Calculated properties

GGA-PBE gives TlAgI4 [C2] an energy of formation of -0.28 eV per atom.
r²SCAN predicts that SrLaTc4Si4 [P4/mmm] has an energy of formation of -0.53 eV per atom.
r²SCAN predicts that Li4Cu6PS5 [P-6m2, #187] has an energy of formation of -0.57 eV per atom.
r²SCAN+rVV10 gives LuTl3 [Pm-3m, #221] (remark: doubtful: it includes the strain energy of another functional's geometry) an energy of formation of -0.21 eV per atom.
r²SCAN+rVV10 predicts that Ca3Ga2As4 [C2/c, #15] has an energy of formation of -1.03 eV per atom.
r²SCAN+rVV10 predicts that CaRu2P2 [I4/mmm, #139] has an energy of formation of -1.03 eV per atom.
rVV10 gives GeGa3SbS7 [P3m1, #156] an energy of formation of -0.51 eV per atom.
r²SCAN+rVV10 gives GeSbS2I [P21/m] an energy of formation of -0.28 eV per atom.